DFT results

compound & space group & theory & remark & net magnetic moment per formula unit [μB] \\
\hline
monoclinic praseodymium niobate & - & r2SCAN+rVV10 & 4f moments left out & 0.00 \\
Rb$_2$GdScO$_4$ & Pbcm & r2SCAN & - & 0.00 \\
FeCoSi & P6$_3$/mmc & rev-vdW-DF2+SOC & - & 2.24 \\
CsGdZnTe$_3$ & Cmcm & vdW-DF-cx & in its own antiferromagnetic order & 0.00 \\